Computed values

Task: estimate the PBEsol result for trigonal Sc₂InY₃N₆ (space group No. 164).
Answer: Debye characteristic temperature from elastic data 626.5 K

Q: What does r2SCAN give for orthorhombic Hf₅C₄As (space group No. 71)?
A: The Debye characteristic temperature from elastic data is 491.3 K.

Q: What does PBEsol give for orthorhombic Ta₂ZrGe₆ (space group No. 21)?
A: The Debye characteristic temperature from elastic data is 435.0 K.

Q: What does PBEsol give for orthorhombic Nb₄Co (space group No. 69)?
A: The Debye characteristic temperature from elastic data is 318.9 K.